{"formula": "LiZr3", "sg": "Cmcm", "xc": "PBEsol", "energy of formation [eV per atom]": 0.19}
{"formula": "MnFe3B4", "sg": "C2/c", "xc": "PBEsol", "energy of formation [eV per atom]": -0.49}
{"formula": "CuTeSe2", "sg": "No. 8", "xc": "r²SCAN+rVV10", "energy of formation [eV per atom]": 0.01}
{"formula": "BaRhO6I", "sg": "P312", "xc": "PBEsol", "remark": "doubtful: two programs disagree under PBEsol", "energy of formation [eV per atom]": -1.16}
{"formula": "AlTe", "sg": "No. 160", "xc": "r²SCAN+rVV10", "energy of formation [eV per atom]": -0.44}
{"formula": "VMo2", "sg": "C2/m", "xc": "SevenNet-0 (machine-learned potential)", "energy of formation [eV per atom]": -0.09}
{"formula": "Mo2SSe2Te", "sg": "Cm", "xc": "r²SCAN+D3(BJ)", "energy of formation [eV per atom]": -0.70}
{"formula": "Cu2NpBr6", "sg": "No. 14", "xc": "r²SCAN+U+rVV10", "energy of formation [eV per atom]": -1.14}
{"formula": "CoBa2I6", "sg": "No. 12", "xc": "rVV10", "energy of formation [eV per atom]": -1.53}
{"formula": "SrNi2Si3", "sg": "No. 63", "xc": "r2SCAN", "energy of formation [eV per atom]": -0.49}
{"formula": "Sc2Ti3Ir", "sg": "No. 166", "xc": "revTPSS", "remark": "doubtful: it includes the strain energy of another functional's geometry", "energy of formation [eV per atom]": -0.29}
{"formula": "In2Ga4SeS5", "sg": "No. 8", "xc": "r²SCAN+D3(BJ)", "energy of formation [eV per atom]": -0.74}
{"formula": "Mg2Zn3Si", "sg": "R-3m", "xc": "r2SCAN", "energy of formation [eV per atom]": -0.01}
{"formula": "Ba2CeAg2Se5", "sg": "No. 12", "xc": "r²SCAN+rVV10", "energy of formation [eV per atom]": -1.60}
{"formula": "ordered Pt3In0.5Al0.25Ga0.25", "sg": "No. 139", "xc": "SevenNet-l3i5 (machine-learned potential)", "energy of formation [eV per atom]": -0.49}
{"formula": "CuAuGa2Se4", "sg": "I-42m", "xc": "r2SCAN", "energy of formation [eV per atom]": -0.46}